Crystal & Space group & experiment & Theory & Remark & Result \\
\hline
FeF$_3$ & P2$_1$ & FeF3 (R-3c): saturation magnetisation 0.00402 T (300 K, weak ferromagnetic moment); FeF3 (pyrochlore, Fd-3m): ordered moment 3.32 μB (for Fe, neutron diffraction) & r2SCAN+U & - & maximum local magnetic moment 4.10 μB; magnetic polarization J 0.00 T; energy by which FM order is favored over the best competing order -105 meV per magnetic atom \\
Ra$_4$CuO$_5$ & Cmcm & - & r2SCAN+rVV10 & - & maximum local magnetic moment 0.46 μB; magnetic polarization J 0.00 T; energy by which FM order is favored over the best competing order -60 meV per magnetic atom \\
BaGd$_2$O$_2$F$_4$ & P$\bar{3}$m1 & - & DFT-PBE & - & maximum local magnetic moment 6.78 μB; magnetic polarization J 0.00 T; energy by which FM order is favored over the best competing order -5 meV per magnetic atom \\
MnSbF$_8$ & Cmcm & - & r2SCAN+U+rVV10 & - & maximum local magnetic moment 3.35 μB; magnetic polarization J 0.00 T; energy by which FM order is favored over the best competing order -28 meV per magnetic atom \\
MnO & C2/m & MnO (Fm-3m): ordered moment 5 μB (for Mn, neutron diffraction) & DFT-r2SCAN & - & maximum local magnetic moment 3.98 μB; magnetic polarization J 0.00 T; energy by which FM order is favored over the best competing order -149 meV per magnetic atom \\
EuBeSbO5 & C2/c & - & DFT-r2SCAN & the magnetic order is undecided & maximum local magnetic moment 5.96 μB; magnetic polarization J 0.75 T; energy by which FM order is favored over the best competing order 0.0 meV per magnetic atom \\
spinel LiRh$_2$O$_4$ & - & - & DFT-r2SCAN & - & maximum local magnetic moment 0.28 μB; magnetic polarization J 0.15 T; Fermi-level spin polarization magnitude 96 %; energy by which FM order is favored over the best competing order 10 meV per magnetic atom \\
HfFeCo$_2$ & Fm$\bar{3}$m & - & DFT-r2SCAN & - & maximum local magnetic moment 3.25 μB; magnetic polarization J 1.22 T; Fermi-level spin polarization magnitude 43 %; energy by which FM order is favored over the best competing order 150.1 meV per magnetic atom \\